Calculated properties

At the r2SCAN+U shifted to the HSE06 gap level, MoCaBaF₇ in P2₁/c shows a refractive index in the long-wavelength limit of 1.58, an electronic dielectric constant of 2.49, a real refractive index (589 nm) of 1.59, a Δn(λ → ∞) of 0.016, a birefringence at 589 nm of 0.017 and an Abbe number Vd of 65.
At the DFT-HSE06 level, TiBa₂PoO₆ in Fm3̄m shows a calculated bandgap of 3.37 eV.
At the r2SCAN+rVV10 level, P42/mnm MoO2(101) on Imma NiFe2O4(011) [spinel (111)] shows a shortest interfacial contact distance of 1.89 angstrom and an interfacial dipole shift of -1.83 eV.
In experiments on MnMoO4 (C2/m), the density is 4.05 g/cm³ (α, 297 K, pycnometry). At the r2SCAN+rVV10 level, α-manganese molybdate shows a theoretical density of 4.26 g/cm^3, a signed distance to the hull of all other phases (positive above) of 54 meV per atom and a cohesive energy per atom of 5.63 eV/atom.